DFT results

1. Zr₆C₅O [C2/m, monoclinic]: r2SCAN meta-GGA ΔSC 0.054 meV, superconducting London penetration depth 48 nm, coherence length ξ 2100 nm, renormalized Sommerfeld coefficient γ0(1 + λep) 8.1 mJ/(K² mol of formula units), DOS at EF summed over both spin channels 0.21 per eV per atom, Drude plasma frequency 4.8 eV
2. marcasite-type ruthenium dinitride: r2SCAN meta-GGA ΔSC 0.84 meV, relative spread of SC gap values 71 %, superconducting London penetration depth 62 nm, coherence length ξ 64 nm, renormalized Sommerfeld coefficient γ0(1 + λep) 3.8 mJ/(K² mol of formula units), DOS at EF summed over both spin channels 0.33 per eV per atom
3. Sr₂Pb₃ [P4/mbm, tetragonal]: r2SCAN meta-GGA ΔSC 0.32 meV, relative spread of SC gap values 31 %, superconducting London penetration depth 67 nm, coherence length ξ 240 nm, renormalized Sommerfeld coefficient γ0(1 + λep) 10 mJ/(K² mol of formula units), DOS at EF summed over both spin channels 0.49 per eV per atom